Within DFT (r2SCAN), monoclinic cobalt diphosphide (CoP$_2$) (P2$_1$/c) is found to have an energy of formation of -0.5 eV/atom.
cubic NbPt$_2$ (Fd-3m) was studied in MACE-MPA-0 (machine-learned potential), where its energy of formation equals -0.3 eV/atom.